DFT results

Task: estimate the PET-MAD-S 1.6 (machine-learned potential) result for calcium cyanamide in R3̄m (+1.5% biaxial strain in the (0001) plane).
Answer: lowest optical phonon at the zone centre (negative if imaginary) 233.9 cm⁻¹